DFT results

According to r2SCAN+DMFT at 600 K with a fixed double counting, CuAl2-type iron hemiboride (double counting: fixed, bands: r2scan, kelvin: 600) has a proportion of states on the magnetic ions at the poorer edge of the DMFT band gap, defined as 0 if the gap is absent or set by a broad band of 0.00 %.

According to DFT (r2SCAN), hexagonal PdHf6As2 in P-62m (remark: metallic, and in good metals electrons carry most of the heat) has a ratio of bulk to shear moduli (K/G) of 1.83, a longitudinal acoustic velocity of 4.43 km/s, a transverse speed of sound of 2.49 km/s, an average acoustic velocity of 2.77 km/s, a Debye temperature (Θ_D) of 308 K and a κ_L,min of 0.73 W m⁻¹ K⁻¹.

At the DFT (r2SCAN) level, rhombohedral AuFeF6 in R-3 (+0.8% biaxial strain in the (10-10) plane) shows a lowest zone-center optical phonon frequency (negative if imaginary) of 110.3 1/cm.

At the DFT (r2SCAN) level, tetragonal In3PtBa in P4/nmm shows an average net Bader charge per Ba atom of 1.28 e, an average net Bader charge per Pt atom of -1.37 e and an average net Bader charge per In atom of 0.03 e.

According to PBE0-1/3, Mg2AuInS4 in I-42m (+3% biaxial strain in the (001) plane, other dimensions held) has a calculated smallest direct gap of 3.290 eV.

According to DFT (r2SCAN), orthorhombic Ni2Mo3Si3 in Cmcm has a shear modulus of 89 GPa and an elastic modulus (E) of 237 GPa.

According to r2SCAN+rVV10 shifted to the HSE06 gap, monoclinic Ge4Te3S in P2/c has a long-wavelength refractive index of 6.11, an electronic contribution to the dielectric constant of 37.3, a refractive index at 589 nm of 4.22, a Δn (long-wavelength limit) of 1.590, a birefringence at a wavelength of 589 nm of 0.822 and a direct optical absorption onset E_onset at 1 μm⁻¹ of 0.80 eV.

At the hybrid DFT (HSE06) level, orthorhombic RhGdSi(110) in Pnma (7.3 Å film) shows an average DOS within approximately ±0.2 eV of the Fermi level of 0.444 states/eV per atom, a spin polarization near the Fermi level of 9.98 % and a largest local spin magnetic moment μ_spin of 7.289 μ_B.

At the hybrid DFT (HSE06) level, substitutional In on Ge or Si sites at the Ge/Si(111) interface (1.95×10¹⁴ per cm²) shows a segregation energy relative to bulk silicon of -0.45 eV, a segregation energy relative to bulk germanium of 0.05 eV and a transfer energy from bulk Si to bulk Ge of -0.50 eV.

According to r2SCAN+rVV10, monoclinic CuBiSrSe3 in P21/m has a shear modulus of 25.2 GPa, an elastic modulus (E) of 64.6 GPa, a Poisson's coefficient ν of 0.28, a crystal density of 6.34 g/cc, a hydrostatic bulk modulus of 48.2 GPa and a universal elastic anisotropy index of 0.70.

At the hybrid DFT (HSE06) level, the (Be_{B} + Be_{B}) complex in zinc blende boron monoarsenide (remark: shallow levels aren't counted) shows a highest stable charge state of 0 e and a lowest charge at which the defect is stable of -2 e.

According to DFT (PBEsol), rhombohedral caustic potash (KOH) in R3m has a crystal density of 2.128 g/cc, a ⟨d_NN⟩ of 1.493 Å, a length of lattice vector a of 4.242 Å and a mean bond length between the K site and its 6 nearest neighbours of 2.625 Å. When KOH (α, P21/m) is measured, the density is 2.12 g/cm³ (298 K).

At the r2SCAN+rVV10 level, cubic ScCuCs2Br6 in Fm-3m shows an average volume of cesium atoms by Bader partitioning of 35.8 Å3, an average volume of copper atoms by Bader partitioning of 13.1 Å3, an average volume of scandium atoms by Bader partitioning of 10.5 Å3 and an average volume of bromine atoms by Bader partitioning of 34.3 Å3.

At the perturbation theory (r2SCAN) level, half-Heusler SnCoNb (temperature: 300, bands: hse06, carriers: holes, doping: 19) shows an optical dielectric constant (AMSET input) of 22.0.

At the r2SCAN+rVV10 level, a film of Pt(110) (Fm-3m) on La2Zr2O7(110) (Fd-3m) (remark: this method failed a lab check: work of separation) shows a separation work of 1.29 J m-2.

At the DFT (r2SCAN) level, hexagonal ZnNi2Zr in P63/mmc shows a lightness (L*) of 76, a CIELAB a* (+ red, − green) of 4, a CIE 1976 b* coordinate of 3 and a CIE 1976 a,b chroma of 5.